Calculated properties

Th2Bi3Te in P4mm, spin-orbit: if heavy
functional: the bands' velocities (r2SCAN, with PBEsol's spin-orbit correction)
plasma energy in r2SCAN, with any correction for spin-orbit coupling: 4.03 eV

Y₃Cu₄P₄O₂ in I4/mmm, #139
functional: DFT (r2SCAN)
states at the Fermi level per eV per atom of its element (Y 4d): 0.085
states at the Fermi level per eV per atom of its element (Cu 3d): 0.12
states at the Fermi level per eV per atom of its element (P 3p): 0.30
states at the Fermi level per eV per atom of its element (O 2p): 0.026

TlHgV₂Br₈ in P1, #1
functional: r2SCAN+U+rVV10 shifted to the HSE06 gap
calculated onset above band gap: 1.05 eV
onset of direct absorption at 10 per μm: 2.00 eV
direct absorption at 589 nm: 21 per μm
efficiency of an ideal solar cell 0.5 μm thick by direct absorption: 7.3 %

TiTaCo₂Si₂ in Amm2, #38, biaxial ε∥ = -1.2%, (010) plane
functional: DFT-PBEsol
density of states within about 0.2 eV of the Fermi level: 0.757 states/eV per atom
energy relative to the unstrained cell: 1.204 meV/atom
mean in-plane stress, positive in tension: -1.363 GPa

LiAu₂SbS₄ in I4̄, #82
functional: SOGGA11
lowest optical phonon at the zone centre (negative if imaginary): -40.85 cm⁻¹

Li2CdSnBr6 in R3
functional: PET-MAD-S 1.6 (machine-learned potential)
formation energy: -1.34 eV per atom

Zr₄Pt₄SnGeSi₂ in Pm, #6, +2.4% uniaxial strain parallel to [001]
functional: evGW@r2SCAN
calculated smallest direct gap: 1.503 eV

Zn₂InGaO₅ in Cm, #8
functional: DFT (r2SCAN)
hole mass (along a): 27 m_e
hole mass (along b): 38 m_e

Mo₃PtSe₄Te₄ in R3m, #160
functional: DFT-PBEsol
volume: 22.6 Å³ per atom

GaNbO₄ in C2/m, #12, interstitial gallium
functional: hybrid DFT (HSE06)
remark: further charges may be stable
transition level above valence band (+3/+1): 2.82 eV
transition level below conduction band (+3/+1): 2.30 eV
transition level above valence band (+1/-1): 4.62 eV
transition level below conduction band (+1/-1): 0.50 eV

Mg₅AgGa₄ in P4/mmm, #123
functional: DFT (r2SCAN)
unscreened plasma energy of free electrons: 8.73 eV
least unscreened plasma energy over polarisations: 7.84 eV
lowest plasmon: 12.96 eV
plasmonic quality −ε1/ε2 at 633 nm: 2.7
sunlight absorbed by an opaque piece: 13 %
daylight through a 10 nm film: 29 %

SrHfPt₂ in P4/mmm, #123
functional: DFT (r2SCAN)
density of states within about 0.2 eV of the Fermi level: 0.519 states/eV per atom
mean Fermi velocity: 5.326 10⁵ m/s

TmNi₂B₂C in I4/mmm, #139
functional: DFT (r2SCAN)
states at the Fermi level: 0.55 per eV per atom

tetragonal copper indium sulfide (103) covered by rhombohedral lithium cobalt oxide (0001)
functional: r2SCAN+rVV10
work of separation: 0.933 J/m²
shortest distance across: 2.12 Å
interface dipole: -2.85 eV

kosmochlor (NaCrSi₂O₆)
functional: r2SCAN+U
shear modulus: 80 GPa
Young's modulus: 200 GPa

Ag₂PbGeSe₄ in I222, #23
functional: r2SCAN+rVV10
quadrupole coupling size (Ge): 3.23 MHz
highest NQR line (Ge): 0.532 MHz
field gradient Vzz (Se): 25.9 ×10²¹ V/m²
field gradient's asymmetry (Se): 0.27

Sr8Pd2Ga in Cm
functional: DFT (r2SCAN)
electrons per atom (filled shells, Pd 4d): 9.7
band centre from the Fermi level (filled shells, Pd 4d): -2.67 eV
electrons per atom (filled shells, Ga 4s): 1.8
band centre from the Fermi level (filled shells, Ga 4s): -5.68 eV
electrons per atom (filled shells, Ga 4p): 3.4
band centre from the Fermi level (filled shells, Ga 4p): -0.96 eV

cubic YPd₃(111) covered by face-centered cubic gold(111)
functional: r2SCAN+rVV10
work of separation: 3.08 J/m²
shortest distance across: 2.84 Å
contact potential: 1.04 eV

Ta₄Cr₉ in R3̄m, #166
functional: DFT (r2SCAN)
elastic constant (C11): 350 GPa
elastic constant (C12): 161 GPa
elastic constant (C13): 144 GPa
elastic constant (C33): 391 GPa
elastic constant (C44): 80.8 GPa
elastic constant (C14): 1.8 GPa

alpha-Sr3(PO4)2 in R-3m
functional: vdW-DF2
elastic constant C33: 174 GPa
elastic constant C44: 37.5 GPa
elastic constant C66: 38.6 GPa

Pt15Zn4Sn in P4/mmm
functional: DFT (r2SCAN)
width of hyperbolic range: 0.00 eV
mean interband ε2 from 800 to 2500 nm: 42

MnPd₄Au in Cmmm, #65
functional: DFT (r2SCAN)
resistivity times mean free path along worst axis: 12.0 ×10⁻¹⁶ Ω m²

beta-Y2Si2O7 in C2/m, +1% biaxial strain in the (001) plane
functional: MGGAC
calculated smallest direct gap: 5.612 eV

WOCl₄ in I4, #79
functional: PBE+U
formation energy: -1.25 eV per atom
experiment: formation enthalpy = -671.1 kJ/mol, or -1.159 eV/atom (tetragonal, 298 K)

ZnZr4S8 in R-3m
functional: DFT (r2SCAN)
bulk modulus: 46 GPa

K₂NpBr₄Cl₂ in C2/m, #12
functional: r2SCAN+rVV10
volume: 32.5 Å³ per atom

AgZnVO₄ in I4̄, #82, lithium substitutional on zinc
functional: r2SCAN with HSE06 band edges
remark: further charges may be stable
transition level above valence band (0/-1): 1.03 eV
transition level below conduction band (0/-1): 2.73 eV

Sr₂IrAuAl₄ in Amm2, #38
functional: DFT (r2SCAN)
unscreened plasma energy of free electrons: 3.79 eV
least unscreened plasma energy over polarisations: 3.03 eV
lowest plasmon: 13.31 eV
plasmonic quality −ε1/ε2 at 633 nm: 0.46
sunlight absorbed by an opaque piece: 43 %
daylight through a 10 nm film: 42 %

W₄MoS₇Se₃ in Cm, #8, isolated sheet, 2L
functional: HSEsol+SOC
remark: doubtful
surface ionization energy: 5.79 eV

KC₃O₄N₃ in C2/m, #12, sulfur substitutional on oxygen, Wyckoff position 8j (0.19, 0.25, 0.69), chemical potentials set by the decomposition products
functional: r2SCAN with HSE06 band edges
remark: further charges may be stable
formation energy with Fermi level in mid gap: 0.37 eV

Cs₂Ag₂MnCl₆ in C2/m, #12
functional: r2SCAN+U+rVV10
magnetic moment: 0.00 μB per atom

Zr₄AuGaC₂ in P6̄m2, #187
functional: DFT (r2SCAN)
plasma frequency: 3.72 eV
rms Fermi velocity: 3.78 ×10⁵ m/s
resistivity times mean free path: 15.1 ×10⁻¹⁶ Ω m²
lowest plasma frequency: 2.28 eV
highest plasma frequency: 4.26 eV
resistivity times mean free path along best axis: 11.8 ×10⁻¹⁶ Ω m²